Within DFT (r2SCAN), V2Pd8Al (No. 12) (remark: metallic, and in good metals electrons carry most of the heat) is found to have a B/G of 2.97, a P-wave velocity V_P of 5.00 km/s, a transverse sound velocity of 2.41 km/s, a mean acoustic wave velocity of 2.71 km/s, a θ_Debye of 330 K and a κ_L,min of 0.91 W/mK.
Within DFT (r2SCAN), HfFe2Si2 (I4/mmm) is found to have an imaginary dielectric function ε_2 (interband only) at 3 eV of 13 and an imaginary dielectric function ε_2 (interband only) at 5 eV of 9.2.
TaNbAsSb (No. 25) was studied in hybrid DFT (HSE06), where its lowest optical-branch frequency at the BZ center (negative for an imaginary mode) equals 56.61 cm⁻¹.
The (101) surface of KSn2Br5 (I4/mcm) (ending in half a plane of Br over Br and Sn) was studied in r²SCAN+rVV10, where its surface energy σ equals 0.22 J/m².
Fr2RbH3 (No. 139) was studied in hybrid DFT (HSE06), where its calculated band gap E_g equals 3.02 eV.
Within PET-OMAD-S (machine-learned potential), LuPb2 (I4/mmm) is found to have an E_form of -0.24 eV per atom.
Within r²SCAN with spin–orbit coupling, hole-type charge carriers in Be2GeSiP4 (No. 82) is found to have a Seebeck coefficient α for a doping density of 1e+18/cm³ at 300 K of 515 μV K⁻¹, a Seebeck coefficient α for a doping density of 1e+19/cm³ at 300 K of 323 μV K⁻¹, a Seebeck coefficient α for a doping density of 1e+20/cm³ at 300 K of 156 μV K⁻¹ and a Seebeck coefficient α for a doping density of 1e+21/cm³ at 300 K of 44 μV K⁻¹.
Within DFT (r2SCAN), stillwellite-type BaBPO5 is found to have a frequency of the most intense Raman mode of 1100 cm⁻¹, an area % of the strongest Raman peak of 15, a Raman efficiency (strongest line) of 18 ×10⁻⁹ per cm per sr, a total Raman scattering efficiency S of 120 ×10⁻⁹ per cm per sr and a ⟨ε_∞⟩ of 2.76.